With r2SCAN+U, we obtain for CuGaO3 in No. 148 a unit-cell volume (hexagonal axes, Z = 6) of 287.4 Å³.
With SevenNet-l3i5 (machine-learned potential), we obtain for Ge3Si3N8 in No. 5 a unit-cell volume of 297.7 Å³ and a number of formula units Z of 2.
Calculations on CsTl2In3I6 in No. 12 with r2SCAN+rVV10 yield a unit-cell volume (24 atoms) of 973.0 Å³.
Calculations on KAuCl2 in No. 194 with MS0 yield a unit-cell volume of 306.5 Å³, a number of formula units Z of 2 and a volume per atom of 38.31 Å³.
With r2SCAN meta-GGA, we obtain for Ba2MoN3 in No. 2 a unit-cell volume of 234.7 Å³, a number of formula units Z of 2 and a volume per atom of 19.56 Å³.
Calculations on Hg3ZnF4 in P21/c with r2SCAN+rVV10 yield a unit-cell volume of 514.9 Å³ and a number of atoms in the cell of 32.
Calculations on La2Ni8AlGa in No. 187 with MACE-MPA-0 (machine-learned potential) yield a unit-cell volume of 179.8 Å³, a number of atoms in the cell of 12 and a volume per atom of 14.98 Å³.
With AM05, we obtain for NbPtAl2 in No. 65 a unit-cell volume (Z = 2) of 122.7 Å³.
With rev-vdW-DF2, we obtain for 1T-HfTe2 in P-3m1 a unit-cell volume (Z = 1) of 89.58 Å³.
With HSE06 hybrid DFT, we obtain for Mg2CdS3 in No. 36 a unit-cell volume of 565.2 Å³ and a number of formula units Z of 4.
Calculations on AlInP2 in No. 123 with DFT-LDA yield a unit-cell volume of 72.20 Å³ and a number of formula units Z of 1.
With DFT-LDA, we obtain for WMoTe4 in No. 38 a unit-cell volume of 300.4 Å³, a number of formula units Z of 2 and a volume per atom of 25.04 Å³.
Calculations on KCoTc2O8 in No. 147 with r2SCAN+U yield a unit-cell volume of 186.6 Å³ and a number of formula units Z of 1.
With r2SCAN+rVV10, we obtain for KPbNbTcO6 in No. 99 a unit-cell volume (20 atoms) of 252.8 Å³ and a volume per atom of 12.64 Å³.
With SevenNet-l3i5 (machine-learned potential), we obtain for MnFeCo2Pt6 in No. 11 (remark: not the ground state) a unit-cell volume of 283.3 Å³ and a number of formula units Z of 2.
With PET-OMat-S (machine-learned potential), we obtain for Ti2SiC in R3m a unit-cell volume (hexagonal axes) of 156.1 Å³, a number of formula units Z of 3 and a volume per atom of 13.01 Å³.
Calculations on C30H26F8S2 in No. 2 with r2SCAN+rVV10 yield a unit-cell volume of 610.5 Å³ and a number of formula units Z of 1.
Calculations on MgTi2NH in No. 156 with r2SCAN meta-GGA yield a unit-cell volume (Z = 1) of 59.50 Å³.
With DFT (PBEsol), we obtain for Cu2InAlS4 in No. 82 a unit-cell volume of 310.0 Å³ and a number of formula units Z of 2.
With DFT (PBEsol), we obtain for Ba4As2O in I4mm a unit-cell volume (Z = 2) of 444.7 Å³.
Calculations on LiRe2Al4 in No. 139 with DFT (PBEsol) yield a unit-cell volume (Z = 2) of 201.6 Å³.
With optB88-vdW, we obtain for HgZn7S6Te2 in No. 156 a unit-cell volume (16 atoms) of 376.9 Å³.
Calculations on CaHfNi4Si4 in P4/mmm with r2SCAN meta-GGA yield a unit-cell volume (Z = 1) of 141.9 Å³.
With MACE-MPA-0 (machine-learned potential), we obtain for Na2Bi2O3Se in No. 44 a unit-cell volume (16 atoms) of 344.3 Å³.
Calculations on NbCo2Pt in No. 225 with SevenNet-0 (machine-learned potential) yield a unit-cell volume (16 atoms) of 218.9 Å³ and a volume per atom of 13.68 Å³.
With r2SCAN+D3(BJ), we obtain for KrF3 in No. 14 a unit-cell volume of 259.7 Å³ and a number of atoms in the cell of 16.
With DFT (PBE), we obtain for Tl2Cu2SnS4 in No. 72 a unit-cell volume of 856.8 Å³, a number of formula units Z of 4 and a volume per atom of 23.80 Å³.
With DFT (PBEsol), we obtain for Sr2Ni2Si5Ge in Amm2 a unit-cell volume of 339.3 Å³ and a number of formula units Z of 2.
With PET-MAD-S 1.6 (machine-learned potential), we obtain for Ti5NbN6 in No. 12 a unit-cell volume of 233.6 Å³, a number of formula units Z of 2 and a volume per atom of 9.735 Å³.
Calculations on K6Au2IBr3 in No. 5 with DFT (PBEsol) yield a unit-cell volume of 884.8 Å³ and a number of formula units Z of 2.
Calculations on SnHgS2 in No. 156 with DFT-LDA (remark: doubtful: it relaxed to a cell whose proportions differ from the given one's by over 8%) yield a unit-cell volume of 98.07 Å³ and a number of formula units Z of 1.
Calculations on fluorite CdF2 in No. 225 with r2SCAN meta-GGA yield a unit-cell volume of 156.5 Å³ and a number of formula units Z of 4.